When iridium(100) (Fm-3m) deposited on CdZnTe2(001) (P-4m2) [zincblende (100)] is calculated with r2SCAN+rVV10 (remark: this method failed a lab check: work of separation), the ideal work of separation (W_sep) is 2.59 J/m2. We ran r²SCAN on TiRuGa (space group I4mm) and found that its magnetization M is 0.00 μ_B/atom. When Fm-3m Pt(111) on Fddd Ag2SO4(001) is calculated with r2SCAN+rVV10 with HSE06 band edges (remark: this method failed a lab check: a barrier's change between two metals on one substrate), the electron injection barrier is 1.78 eV and the hole injection barrier is 1.38 eV. We ran r²SCAN on Pd5Al3 (space group I4/mmm) and found that its mean atomic volume is 14.3 A^3/atom. When Zr10Bi7 (space group P-31m) is calculated with r²SCAN, the reflectance at a wavelength of 450 nm is 44 %, the reflectance at a wavelength of 550 nm is 48 %, the reflectance at a wavelength of 633 nm is 52 % and the reflectance at a wavelength of 650 nm is 54 %. When sodium fluoride (100) (Fm-3m) deposited on gadolinium niobate (110) (C2/c) is calculated with r2SCAN+rVV10, the ideal work of separation (W_sep) is 0.751 J/m2, the minimum distance across the interface d_min is 2.27 Å and the interface dipole potential step ΔV is -0.747 eV. We ran r²SCAN on CoZr4S8 (space group C2/m) and found that its μ_0M_s is 0.075 T and its spin polarization at the Fermi level is -11 %. We ran r²SCAN on tetragonal LiBO2 (300 K) and found that its 3rd-order/2nd-order force ratio in percent for thermal displacements with classical statistics is 11, its % of heat-carrying phonon scattering from 4ph processes is 4 and its coherences' conductivity κC as a percentage of total lattice thermal conductivity is 1. We ran HSE06 on ZrGeTe4 (space group Cmc21) and found that its theoretical minimum vertical gap between the valence and conduction bands is 0.76 eV. We ran r²SCAN on Li2Pd(OH)6·2H2O (space group P21/c) and found that its r2SCAN Eg w/o SOC is 2.58 eV. When CaSc2Zr3N6 (space group C2/m) is calculated with r²SCAN, the real part of the dielectric constant at a wavelength of 633 nm is 0.02 and the Im(ε) at 633 nm is 0.76. When Rb3DyHo2O6 (space group C2/m) is calculated with r²SCAN, the heat of formation is -2.99 eV/atom. We ran r2SCAN+rVV10 on amorphous Hf54Zr46 oxide (remark: a learned potential made the glass) and found that its mass per unit volume is 7.57 g/cm3. When ScCrB4 (space group Pbam) is calculated with r²SCAN, the maximum sphere-projected spin moment is 1.43 μB and the energy by which the best altermagnetic configuration is favored over the best non-altermagnetic one is -155 meV per magnetic atom. When Sc4Ni2In5 (space group P2/m) is calculated with r²SCAN, the intraband plasma frequency is 4.12 eV, the r.m.s. Fermi speed is 4.84 ×10⁵ m/s, the figure of merit ρ0λ is 15.6 ×10⁻¹⁶ Ω m², the minimum plasma frequency is 2.86 eV, the plasma frequency along the direction where it is highest is 5.71 eV and the best-axis ρλ is 8.51 ×10⁻¹⁶ Ω m². We ran r2SCAN+U on Ni2Ga2Ge2O9 (space group P-3c1) and found that its heat of formation is -1.79 eV/atom.